| formula | symmetry | method | remark | result |
|---|---|---|---|---|
| MoSi2-type ZnTi2 | - | PET-MAD-S 1.6 (machine-learned potential) | doubtful: it relaxed to a cell whose proportions differ from the given one's by over 8% | cell volume V 96.92 Å³; number of atoms in the cell 6 |
| ScPdCuSn | F-43m | r2SCAN | - | cell volume V 270.1 Å³; number of atoms in the cell 16; volume per atom 16.88 Å³ |
| MgHg3S4 | No. 38 | PBEsol | - | cell volume V (16 atoms) 395.1 Å³ |
| Co3Cu | No. 187 | MACE-MPA-0 (machine-learned potential) | - | cell volume V 44.77 Å³; number of formula units Z 1 |
| In2RhCo | No. 123 | PBE | - | cell volume V (Z = 1) 64.88 Å³ |
| Zn3Hg2S3Te2 | No. 8 | Stillinger-Weber (force field) | - | cell volume V 498.7 Å³; number of formula units Z 2 |
| Ga2Al2As3Sb | R3m | PET-MAD-S 1.6 (machine-learned potential) | - | cell volume V (hexagonal axes) 583.7 Å³; number of atoms in the cell 24; volume per atom 24.32 Å³ |
| hexagonal boron nitride | - | vdW-DF3-opt2 | - | cell volume V (4 atoms) 35.46 Å³ |